## PbTiBa2O6 (P4/mmm)
MACE-MPA-0 (machine-learned potential) results
volume of the conventional unit cell: 147.5 Å³
number of formula units Z: 1